DFT results

r²SCAN gives Pr$_{3}$Ru$_{2}$Ge$_{2}$ (space group Pbcm) a unit cell volume of 633.6 Å³, a number of atoms in the cell of 28 and a volume per atom of 22.63 Å³.
SevenNet-0 (machine-learned potential) gives LuYPCl (space group R3m) a unit cell volume (hexagonal axes, 12 atoms) of 268.0 Å³ and a volume per atom of 22.33 Å³.
PBEsol gives MgZrAuZn (space group F$\bar{4}$3m) a cell volume V of 283.8 Å³ and a number of formula units Z of 4.
MACE-MPA-0 (machine-learned potential) gives Mg$_{3}$Nb$_{6}$O$_{11}$ (space group P$\bar{3}$m1) a unit-cell volume (20 atoms) of 245.8 Å³.
PBEsol predicts that Nb$_{4}$B$_{2}$PtSe (space group P$\bar{6}$m2) has a volume of the unit cell of 116.8 Å³ and a number of atoms in the cell of 8.
PBE predicts that Sn (space group Cmce) has a conventional cell volume of 253.3 Å³ and a number of atoms in the cell of 8.
r2SCAN+rVV10 predicts that nickel dithiocyanate (space group C2/m) has a unit cell volume of 218.7 Å³ and a number of atoms in the cell of 14.
PBEsol predicts that Zr$_{2}$CrN (space group R$\bar{3}$m) has a volume of the unit cell (hexagonal axes) of 179.4 Å³ and a number of atoms in the cell of 12.
r2SCAN+rVV10 gives FeNi$_{5}$ (space group P4/mmm) a unit-cell volume of 63.69 Å³ and a number of formula units Z of 1.
r²SCAN predicts that La$_{7}$Pb$_{3}$O$_{2}$ (space group Cmmm) has a unit-cell volume (Z = 2) of 656.9 Å³ and a volume per atom of 27.37 Å³.
r²SCAN gives NbNiCuAl (space group P6$_{3}$mc) a unit cell volume of 110.2 Å³ and a number of atoms in the cell of 8.
r2SCAN+D4 predicts that Ta$_{2}$CN$_{2}$H$_{2}$ (space group R$\bar{3}$m) has a volume of the conventional unit cell (hexagonal axes, Z = 3) of 198.9 Å³.
optB88-vdW gives Ga$_{3}$PAsBi (space group Imm2) a unit cell volume of 306.1 Å³, a number of atoms in the cell of 12 and a volume per atom of 25.50 Å³.
r²SCAN predicts that AgNbMoO$_{6}$ (space group Cm) has a unit-cell volume of 246.1 Å³ and a number of atoms in the cell of 18.
r²SCAN predicts that PuPdSi$_{3}$ (space group I4mm) has a unit cell volume (Z = 2) of 173.9 Å³ and a volume per atom of 17.39 Å³.
MACE-MPA-0 (machine-learned potential) predicts that FeCoSi2 (space group P4/mmm) has a unit cell volume of 40.93 Å³ and a number of formula units Z of 1.